a study of an altermagnet's splitting in HSE06 (with r²SCAN+U's k-mesh correction) run on Ni₅HfO₄(BO₃)₂ (Pnma) (remark: from a coarse k-mesh) finished: mean AM spin splitting at the HSE06 level = 0.007 eV